Calculated properties

- Ni3Ag2Cu2 (space group C2/m, #12): HSE12s (remark: doubtful: the cell isn't fully relaxed) volume of the unit cell (Z = 2) 197.1 Å³, volume per atom 14.08 Å³
- Fe5Co6In (space group Immm, #71): MACE-MPA-0 (machine-learned potential) unit cell volume (Z = 2) 293.8 Å³, volume per atom 12.24 Å³
- Sc3Hf11C13 (space group R3m, #160): r2SCAN volume of the conventional unit cell (hexagonal axes, 81 atoms) 1062 Å³
- graphite (carbon) (space group P6_3/mmc, #194): PBE+D2 unit cell volume (4 atoms) 33.88 Å³
- pyrite-type GeN2 (space group Pa-3): HSE06 unit-cell volume (12 atoms) 101.0 Å³
- Sc2Br4ICl (space group Cm, #8): vdW-DF3-opt1 unit-cell volume 485.0 Å³, number of atoms in the cell 16
- CeRuB2 (space group Pnma): r2SCAN unit cell volume (16 atoms) 204.8 Å³
- GaBAl4N6 (space group Cm): LDA unit cell volume 229.9 Å³, number of atoms in the cell 24, volume per atom 9.580 Å³
- Al4P3As (space group R3m, #160): PET-OMat-S (machine-learned potential) unit cell volume (hexagonal axes) 516.4 Å³, number of formula units Z 3, volume per atom 21.51 Å³
- alpha-sodium iridate: RPBE cell volume (Z = 4) 292.3 Å³, volume per atom 12.18 Å³
- orthorhombic yttrium indium oxide: PBEsol unit cell volume (Z = 4) 256.7 Å³, volume per atom 12.83 Å³
- monoclinic tungsten trioxide (space group P2_1/c, #14): SevenNet-l3i5 (machine-learned potential) conventional cell volume 458.5 Å³, number of atoms in the cell 32
- YGeTe3 (space group R-3, #148): optB86b-vdW unit-cell volume (hexagonal axes) 993.0 Å³, number of atoms in the cell 30
- K4Mo3O10(OH)2 (space group P1): r2SCAN unit cell volume 349.4 Å³, number of atoms in the cell 21, volume per atom 16.64 Å³
- Fe5ZnAl9 (space group I4, #79): r2SCAN unit-cell volume 381.3 Å³, number of atoms in the cell 30, volume per atom 12.71 Å³
- AgLaCuGa2 (space group I-4m2, #119): SOGGA11 volume of the conventional unit cell (Z = 2) 207.7 Å³
- Hf2Ru3Ga2 (space group C2/m, #12): r2SCAN cell volume V (14 atoms) 225.1 Å³
- ZnAl2SnO6 (space group P-1, #2): r²SCAN+rVV10 volume of the unit cell 217.8 Å³, number of formula units Z 2
- Sn6Ge5Si (space group P3m1): SevenNet-l3i5 (machine-learned potential) conventional cell volume 353.2 Å³, number of formula units Z 1
- GeSi3O8 (space group Fmm2, #42): PBE volume of the unit cell (48 atoms) 915.7 Å³, volume per atom 19.08 Å³
- CoAg2Al (space group P3m1): MACE-MPA-0 (machine-learned potential) unit cell volume (Z = 1) 61.54 Å³
- Na2P2O3S3 (space group P1, #1): r²SCAN+rVV10 volume of the conventional unit cell (Z = 1) 192.4 Å³, volume per atom 19.24 Å³
- Au3Pd (space group I4/mmm, #139): EAM (force field) volume of the unit cell (Z = 2) 131.2 Å³, volume per atom 16.40 Å³
- InAl4Sb5 (space group I-4m2, #119): LDA unit cell volume (20 atoms) 587.6 Å³